trigonal CaMg5As4 (#164); r2SCAN+rVV10; magnetic moment: 0.00 μB/atom
hexagonal LaZrSbO6 (#182); r2SCAN; magnetic moment: 0.00 μB/atom
tetragonal CaLaOs4Si4 (#123); r2SCAN+rVV10; magnetic moment: 0.00 μB/atom
LaRu2CP (Cmcm); r2SCAN; magnetic moment: 0.00 μB/atom
hexagonal HfNiP (#187); r2SCAN; magnetic moment: 0.00 μB/atom
Hg6TaTe4F9 (R3); r2SCAN; magnetic moment: 0.00 μB/atom
rhombohedral ScV2B6 (#166); r2SCAN; magnetic moment: 0.00 μB/atom
RbNaPb2Te3 (R3m); r2SCAN; magnetic moment: 0.00 μB/atom
tetragonal YTiGe (#139); r2SCAN; magnetic moment: 0.61 μB/atom
orthorhombic gallium(I) chloride (#63); r2SCAN+rVV10; magnetic moment: 0.00 μB/atom
cubic LiScPdIn (#216); PBE; magnetic moment: 0.00 μB/atom
TlAg2S2 (I4/mmm); r2SCAN; magnetic moment: 0.00 μB/atom